When V2Zn9Al3 (P-3m1) is calculated with GGA-PBE, the unit cell volume is 225.1 Å³ and the number of formula units Z is 1.

We ran r²SCAN on GeSi7 (Cm) and found that its unit cell volume (16 atoms) is 327.1 Å³.

We ran GGA-PBEsol on PbCd3SeS3 (Cm) and found that its conventional cell volume is 417.0 Å³ and its number of formula units Z is 2.

When Nb5Ga3 (I4/mcm) is calculated with GGA-PBEsol, the unit-cell volume (Z = 4) is 526.4 Å³ and the volume per atom is 16.45 Å³.